Calculated properties

| Crystal | Space group | Functional | Theoretical band gap [eV] |
|---|---|---|---|
| TaPd6Cu | P4/mmm | r²SCAN | 0.00 |
| CdHg2S3 | No. 36 | HSE | 1.03 |